Calculated properties

* InGaAl2S6 (space group Cm): DFT-PBEsol unit cell volume (20 atoms) 399.0 Å³
* Zr3Ta3In4 (space group Amm2): DFT-PBE unit-cell volume (Z = 2) 424.0 Å³